Simulation summary

Within RPBE, the (221) facet of Sc3In5 (space group No. 65) is found to have a ΔE_N (RPBE) of -1.56 eV.
Interstitial S in Rb3Pr3P4S16 (space group P-1) (in the growth that favours it most) was studied in r2SCAN+rVV10 with HSE06 band edges, where its E_form at the VBM (q = +2) equals -0.17 eV, its E_form at the VBM (q = +1) equals 0.14 eV, its E_form at the VBM (q = 0) equals 0.85 eV and its E_form at the VBM (q = -2) equals 6.59 eV.
Y6Ge2AsTe3 (space group No. 12) was studied in r2SCAN+rVV10, where its Y 4d partial density of states at the Fermi level per eV per Y atom equals 0.32, its Ge 4s partial density of states at the Fermi level per eV per Ge atom equals 0.001, its Ge 4p partial density of states at the Fermi level per eV per Ge atom equals 0.071, its As 4s partial density of states at the Fermi level per eV per As atom equals 0.001, its As 4p partial density of states at the Fermi level per eV per As atom equals 0.040 and its Te 5s partial density of states at the Fermi level per eV per Te atom equals 0.001.
Within DFT-r2SCAN, Zn2PtO4 (space group No. 65) is found to have a mass per unit volume of 8.134 g/cm3, an average nearest-neighbor distance of 2.055 Å, a unit cell dimension a of 5.996 Å, a lattice parameter b of 8.663 Å, a c-axis length of 3.064 Å and a mean distance d_avg of the 6 nearest atoms from the Zn site of 2.157 Å.
copper germanium telluride (121) [Imm2]/Sr4As2O(101) [I4/mmm] was studied in r2SCAN+rVV10 (remark: this method failed a lab check: work of separation), where its separation work equals 0.90 J m-2.
Within r2SCAN+rVV10, LiBeSb (space group No. 186) is found to have a mass per unit volume of 4.54 g/cm3, a decomposition energy (negative if stable) of 14 meV per atom and a cohesive energy per atom of 3.09 eV per atom.
SrSnO2 (space group Pmmn) was studied in DFT-HSE06, where its calculated bandgap energy equals 1.79 eV.
Within rVV10, InNbCN (space group P-6m2) (remark: doubtful: it includes the strain energy of another functional's geometry) is found to have an E_form of 0.17 eV per atom.
Si(SeO3)2 (space group P21/c) was studied in DFT-r2SCAN, where its elastic tensor component C46 equals 8.6 GPa.
Within vdW-DF2, a neutral vacancy on the boron sublattice (VB) (site 1 of 5) in Al3B5N5P3 (space group No. 8) (32-atom cell, from the pure elements) (remark: doubtful: it includes the strain energy of another functional's geometry) is found to have a formation enthalpy of 4.06 eV.
PNO (space group P32) was studied in DFT-PBEsol, where its lowest optical phonon frequency at Γ (imaginary shown as negative) equals 154.7 cm-1, its mean high-frequency relative permittivity equals 3.499, its orientationally averaged refractive index in the long-wavelength limit equals 1.871 and its refractive index difference n_e − n_o equals 0.035.
The (010) surface of SrPdO3 (space group C2221) (ending in half a plane of Sr2O2 over 2 O, from the bulk band edges) was studied in DFT-r2SCAN, where its conduction band minimum below the vacuum level equals 3.64 eV.